Simulation summary

[r2SCAN with spin–orbit coupling] Bi4MgO8 (P-1), electrons (remark: The undoped crystal's own electrons and holes change the coefficient by 10 μV/K or more up to 10¹⁸ per cm³ at 900 K, and the second set's often at heavier doping and lower temperature too. Those values hang on the gap, and on giving electrons and holes the same relaxation time. r2SCAN usually makes a gap too narrow. HSE06 gives these bands a gap of 1.68 eV): S (300 K, doping 1e+18 cm⁻³) = -544 μV K⁻¹, S (300 K, doping 1e+19 cm⁻³) = -347 μV K⁻¹, S (300 K, doping 1e+20 cm⁻³) = -160 μV K⁻¹, S (300 K, doping 1e+21 cm⁻³) = -41 μV K⁻¹
[HSE06 with spin–orbit coupling] Zn3Ti2O7 (Cmc21), holes: S (300 K, doping 1e+18 cm⁻³) = 707 μV K⁻¹, S (300 K, doping 1e+19 cm⁻³) = 509 μV K⁻¹, S (300 K, doping 1e+20 cm⁻³) = 318 μV K⁻¹, S (300 K, doping 1e+21 cm⁻³) = 160 μV K⁻¹
[HSE06 with spin–orbit coupling] HgIn2S4 (Fd-3m), holes: S (300 K, doping 1e+18 cm⁻³) = 705 μV K⁻¹, S (300 K, doping 1e+19 cm⁻³) = 507 μV K⁻¹, S (300 K, doping 1e+20 cm⁻³) = 309 μV K⁻¹, S (300 K, doping 1e+21 cm⁻³) = 119 μV K⁻¹
[r2SCAN with spin–orbit coupling] C11H9CuIN3O (P-1, no. 2), holes (remark: The undoped crystal's own electrons and holes change the coefficient by 10 μV/K or more up to 10¹⁹ per cm³ at 900 K, and the second set's often at heavier doping and lower temperature too. Those values, of which some even have their sign reversed, hang on the gap, and on giving electrons and holes the same relaxation time. r2SCAN usually makes a gap too narrow. HSE06 gives these bands a gap of 2.62 eV; The holes are so heavy that they may hop rather than move in bands, which the calculation assumes): S (300 K, doping 1e+18 cm⁻³) = 697 μV K⁻¹, S (300 K, doping 1e+19 cm⁻³) = 498 μV K⁻¹, S (300 K, doping 1e+20 cm⁻³) = 298 μV K⁻¹
[r2SCAN with spin–orbit coupling] Hf2N2S (Immm, no. 71), holes: S (300 K, doping 1e+18 cm⁻³) = 486 μV K⁻¹, S (300 K, doping 1e+19 cm⁻³) = 292 μV K⁻¹, S (300 K, doping 1e+20 cm⁻³) = 125 μV K⁻¹, S (300 K, doping 1e+21 cm⁻³) = 22 μV K⁻¹
[r2SCAN with spin–orbit coupling] chalcopyrite cadmium germanium diphosphide, holes: S (300 K, doping 1e+18 cm⁻³) = 382 μV K⁻¹, S (300 K, doping 1e+19 cm⁻³) = 214 μV K⁻¹, S (300 K, doping 1e+20 cm⁻³) = 116 μV K⁻¹, S (300 K, doping 1e+21 cm⁻³) = 51 μV K⁻¹
[r2SCAN with spin–orbit coupling] calcium metastannate (Imma, no. 74), holes: S (300 K, doping 1e+18 cm⁻³) = 640 μV K⁻¹, S (300 K, doping 1e+19 cm⁻³) = 442 μV K⁻¹, S (300 K, doping 1e+20 cm⁻³) = 254 μV K⁻¹, S (300 K, doping 1e+21 cm⁻³) = 130 μV K⁻¹
[r2SCAN with spin–orbit coupling] KNaTiO3 (C2/c), holes: S (300 K, doping 1e+18 cm⁻³) = 664 μV K⁻¹, S (300 K, doping 1e+19 cm⁻³) = 466 μV K⁻¹, S (300 K, doping 1e+20 cm⁻³) = 270 μV K⁻¹, S (300 K, doping 1e+21 cm⁻³) = 99 μV K⁻¹
[r2SCAN with spin–orbit coupling] Y3SbO3 (C2/m), holes (remark: The undoped crystal's own electrons and holes change the coefficient by 10 μV/K or more up to 10¹⁸ per cm³ at 600 K and up to 10¹⁹ at 900 K, and the second set's often at heavier doping and lower temperature too. Those values hang on the gap, and on giving electrons and holes the same relaxation time. r2SCAN usually makes a gap too narrow. HSE06 gives these bands a gap of 0.95 eV): S (300 K, doping 1e+18 cm⁻³) = 532 μV K⁻¹, S (300 K, doping 1e+19 cm⁻³) = 335 μV K⁻¹, S (300 K, doping 1e+20 cm⁻³) = 151 μV K⁻¹, S (300 K, doping 1e+21 cm⁻³) = 34 μV K⁻¹
[r2SCAN with spin–orbit coupling] NbSbF10 (P-1, no. 2), electrons (remark: The electrons are so heavy that they may hop rather than move in bands, which the calculation assumes): S (300 K, doping 1e+18 cm⁻³) = -774 μV K⁻¹, S (300 K, doping 1e+19 cm⁻³) = -575 μV K⁻¹, S (300 K, doping 1e+20 cm⁻³) = -376 μV K⁻¹, S (300 K, doping 1e+21 cm⁻³) = -176 μV K⁻¹
[HSE06] SmAuSn (P63mc, no. 186), holes: S (300 K, doping 1e+18 cm⁻³) = -16 μV K⁻¹, S (300 K, doping 1e+19 cm⁻³) = -16 μV K⁻¹, S (300 K, doping 1e+20 cm⁻³) = -9 μV K⁻¹
[HSE06 with spin–orbit coupling] cubic double perovskite strontium magnesium tungstate, holes: S (300 K, doping 1e+18 cm⁻³) = 722 μV K⁻¹, S (300 K, doping 1e+19 cm⁻³) = 524 μV K⁻¹, S (300 K, doping 1e+20 cm⁻³) = 328 μV K⁻¹, S (300 K, doping 1e+21 cm⁻³) = 151 μV K⁻¹